Task: estimate the r2SCAN result for AuCuRh8 (P4/m, #83).
Answer: conventional cell volume 139.0 Å³, number of formula units Z 1 and volume per atom 13.90 Å³

Q: What does SevenNet-l3i5 (machine-learned potential) give for La9Pd2Pt4 (P1, #1)?
A: The conventional cell volume is 423.0 Å³, the number of atoms in the cell is 15 and the volume per atom is 28.20 Å³.

Task: estimate the PBE result for Ag3HgLi12 (Pm-3m, #221).
Answer: conventional cell volume (Z = 1) 270.7 Å³ and volume per atom 16.92 Å³

Task: estimate the PBEsol result for Li3AlH6 (R-3).
Answer: conventional cell volume (hexagonal axes, 60 atoms) 511.2 Å³ and volume per atom 8.521 Å³

Q: What does HSE06 give for Ag24(AsO4)7(PO4) (R3)?
A: The conventional cell volume (hexagonal axes) is 2832 Å³ and the number of atoms in the cell is 192.

Q: What does r2SCAN give for Ir4MnNb3 (Pmma, #51)?
A: The conventional cell volume is 246.7 Å³, the number of atoms in the cell is 16 and the volume per atom is 15.42 Å³.

Q: What does rev-vdW-DF2 give for Al2SSe (P3m1, #156)?
A: The conventional cell volume is 104.6 Å³ and the number of formula units Z is 1.

Task: estimate the r2SCAN result for LiZr2TaC2O2 (R-3m).
Answer: conventional cell volume (hexagonal axes) 274.8 Å³ and number of formula units Z 3

Task: estimate the r2SCAN result for Br4CrRb2 (I4/mmm, #139).
Answer: conventional cell volume (Z = 2) 475.3 Å³

Q: What does r2SCAN+U+rVV10 give for KNdO3Pd (C2/m, #12)?
A: The conventional cell volume is 367.7 Å³, the number of atoms in the cell is 24 and the volume per atom is 15.32 Å³.

Task: estimate the MACE-MPA-0 (machine-learned potential) result for AlIr4Ta3 (P4/mmm, #123).
Answer: conventional cell volume (Z = 1) 124.1 Å³

Q: What does MACE-MPA-0+D3(BJ) (machine-learned potential) give for CaHg3Mg2O6 (C2/m, #12)?
A: The conventional cell volume (Z = 2) is 351.8 Å³.

Q: What does r2SCAN+U+rVV10 give for rubidium tetrachloromanganate(II) (I4/mmm, #139)?
A: The conventional cell volume (14 atoms) is 404.9 Å³.

Q: What does PBE+D3(BJ) give for SnPtS4 (C2/m)?
A: The conventional cell volume (Z = 2) is 245.3 Å³.

Q: What does HSE06 give for AgTi (Pm-3m, #221)?
A: The conventional cell volume (Z = 1) is 35.40 Å³.

Task: estimate the r2SCAN result for PPdPtSr (Imm2, #44).
Answer: conventional cell volume 168.2 Å³, number of atoms in the cell 8 and volume per atom 21.02 Å³